{"compound": "Ge2TeSe (100) surface", "space_group": "#26", "system": "outermost layer GeTe, subsurface GeSe, from the bulk band edges", "method": "HSE06", "surface electron affinity χ [eV]": 4.2}
{"compound": "YLaTe3 (021) surface", "space_group": "#63", "system": "outermost layer a half-occupied layer of Y, subsurface Te, from the bulk band edges", "method": "r²SCAN+rVV10", "surface electron affinity χ [eV]": 4.9}